Computed values

* In0.1875Al0.8125As0.1875Sb0.8125/InAs heterojunction, coherently strained to (001)-oriented GaSb: HSE06 + spin-orbit coupling ΔEc (second layer relative to the first layer) -1.399 eV, ΔEv (first layer relative to the second layer) 0.205 eV, calculated bandgap of the first layer 1.457 eV, calculated bandgap of the second layer 0.263 eV
* AlGaSb (25% Al)/AlSb heterojunction, coherently strained to (001)-oriented GaSb: HSE06 + spin-orbit coupling ΔEc (second layer relative to the first layer) 0.240 eV, ΔEv (first layer relative to the second layer) 0.337 eV, calculated bandgap of the first layer 0.880 eV, calculated bandgap of the second layer 1.456 eV
* In0.4375Ga0.5625As/In0.4375Al0.1875Ga0.375As0.875Sb0.125 on In0.375Al0.625As(001): HSE06 + spin-orbit coupling ΔEc (second layer relative to the first layer) 0.222 eV, ΔEv (first layer relative to the second layer) -0.119 eV, calculated bandgap of the first layer 0.719 eV, calculated bandgap of the second layer 0.822 eV
* HgCdS (56.25% Hg)/HgMgSe (25% Hg) heterojunction, coherently strained to (001)-oriented InP: HSE06 + spin-orbit coupling ΔEc (second layer relative to the first layer) 0.988 eV, ΔEv (first layer relative to the second layer) 0.133 eV, calculated bandgap of the first layer 1.044 eV, calculated bandgap of the second layer 2.165 eV
* Cd0.125Zn0.875O/ZnO on ZnO(0001): HSE06 + spin-orbit coupling ΔEc (second layer relative to the first layer) 0.277 eV, calculated bandgap of the first layer 2.120 eV, calculated bandgap of the second layer 2.472 eV
* In0.3125Ga0.6875As0.375P0.625/Al0.0625Ga0.9375As on GaAs(001): HSE06 + spin-orbit coupling ΔEc (second layer relative to the first layer) -0.024 eV, ΔEv (first layer relative to the second layer) -0.205 eV, calculated bandgap of the first layer 1.603 eV, calculated bandgap of the second layer 1.373 eV
* AlGaAs (87.5% Al)/AlAsP (56.25% P) heterojunction, coherently strained to (001)-oriented GaAs: HSE06 + spin-orbit coupling ΔEc (second layer relative to the first layer) -0.331 eV, ΔEv (first layer relative to the second layer) 0.268 eV, calculated bandgap of the first layer 1.965 eV, calculated bandgap of the second layer 1.902 eV
* KNbO3/BiScO3 heterojunction, coherently strained to (001)-oriented BiScO3: a dielectric-dependent hybrid + spin-orbit coupling (remark: this method failed a lab check: barrier for electrons) ΔEc (second layer relative to the first layer) 1.128 eV
* β-(In0.25Ga0.75)2O3/β-Al0.25In0.5Ga1.25O3 heterojunction, coherently strained to (001)-oriented β-Al0.25In0.5Ga1.25O3: a dielectric-dependent hybrid + spin-orbit coupling ΔEc (second layer relative to the first layer) 0.140 eV, calculated bandgap of the first layer 4.459 eV, calculated bandgap of the second layer 4.526 eV
* GaN/AlGaN (50% Al) heterojunction, coherently strained to (10−10)-oriented GaN: HSE06 + spin-orbit coupling ΔEc (second layer relative to the first layer) 0.488 eV, calculated bandgap of the first layer 3.222 eV, calculated bandgap of the second layer 3.979 eV
* GaAsSb (75% Sb)/In0.3125Al0.125Ga0.5625As0.5Sb0.5 heterojunction, coherently strained to (001)-oriented GaSb: HSE06 + spin-orbit coupling ΔEc (second layer relative to the first layer) -0.0755 eV, ΔEv (first layer relative to the second layer) 0.181 eV, calculated bandgap of the first layer 0.325 eV, calculated bandgap of the second layer 0.431 eV
* In0.25Al0.5625Ga0.1875Sb/In0.75Ga0.25As0.4375Sb0.5625 heterojunction, coherently strained to (110)-oriented InP0.5Sb0.5: HSE06 + spin-orbit coupling ΔEc (second layer relative to the first layer) -1.036 eV, ΔEv (first layer relative to the second layer) -0.017 eV, calculated bandgap of the first layer 1.172 eV, calculated bandgap of the second layer 0.118 eV
* HgZnS (43.75% Hg)/HgZnS (31.25% Hg) heterojunction, coherently strained to (001)-oriented ZnSe: HSE06 + spin-orbit coupling ΔEc (second layer relative to the first layer) 0.294 eV, ΔEv (first layer relative to the second layer) -0.037 eV, calculated bandgap of the first layer 1.719 eV, calculated bandgap of the second layer 1.976 eV
* Al0.75Ga0.25Sb/Zn0.9375Mg0.0625Se0.1875Te0.8125 on GaSb(110): HSE06 + spin-orbit coupling (remark: this method failed a lab check: barrier for electrons) ΔEc (second layer relative to the first layer) -0.241 eV
* In0.6875Ga0.3125P/In0.25Al0.75As on GaAs(001): HSE06 + spin-orbit coupling ΔEc (second layer relative to the first layer) 0.226 eV, ΔEv (first layer relative to the second layer) -0.106 eV, calculated bandgap of the first layer 1.670 eV, calculated bandgap of the second layer 1.791 eV
* Sr0.5Ca0.5Hf0.5Sn0.5O3/SrZrO3 on SrZrO3(001): a dielectric-dependent hybrid + spin-orbit coupling (remark: this method failed a lab check: barrier for electrons) ΔEc (second layer relative to the first layer) -0.353 eV
* AlGaAs (81.25% Al)/InGaP (56.25% In) heterojunction, coherently strained to (001)-oriented GaAs: HSE06 + spin-orbit coupling ΔEc (second layer relative to the first layer) -0.117 eV, ΔEv (first layer relative to the second layer) -0.0155 eV, calculated bandgap of the first layer 1.97 eV, calculated bandgap of the second layer 1.84 eV